Computed values

When CIY [C2/m] is calculated with rev-vdW-DF2, the cell volume is 292.8 Å³, the number of formula units Z is 4 and the volume per atom is 24.40 Å³. We ran r2SCAN+SOC on the niobium tungsten titanium carbide Nb3WTi2C6 [P-3m1] and found that its cell volume (12 atoms) is 128.8 Å³. When the calcium rhodium silicide CaRh2Si [P63/mmc] is calculated with r2SCAN meta-GGA, the cell volume (24 atoms) is 400.1 Å³ and the volume per atom is 16.67 Å³. When Hf2Zn3In intermetallic [Fmmm] is calculated with r2SCAN meta-GGA, the cell volume (48 atoms) is 853.0 Å³. We ran DFT (PBEsol) on Pb2Cd4SSe5 [P3m1] and found that its cell volume is 362.3 Å³, its number of atoms in the cell is 12 and its volume per atom is 30.19 Å³. When cubic O3SrTi [Pm-3m] is calculated with LDA+U, the cell volume is 57.72 Å³, the number of formula units Z is 1 and the volume per atom is 11.54 Å³. We ran DFT-LDA on the nickel bromide NiBr3 [R-3] and found that its cell volume (hexagonal axes, 24 atoms) is 548.4 Å³. We ran r2SCAN meta-GGA on the nickel telluride NiTe2 [Pnnm] and found that its cell volume (6 atoms) is 136.7 Å³ and its volume per atom is 22.78 Å³. When the vanadium titanium arsenide VTiAs2 [Pmc21] is calculated with DFT (PBEsol), the cell volume is 126.1 Å³ and the number of formula units Z is 2. When Br2FLa [P63/mmc] is calculated with BEEF-vdW, the cell volume (Z = 2) is 232.8 Å³. When the rubidium barium uranium oxide RbBaUO4 [I4mm] is calculated with r2SCAN+U, the cell volume is 262.6 Å³ and the number of atoms in the cell is 14. We ran SevenNet-l3i5+D3(BJ) (machine-learned potential) on the barium calcium sulfide BaCa3S4 [P4/mmm] and found that its cell volume (8 atoms) is 203.0 Å³.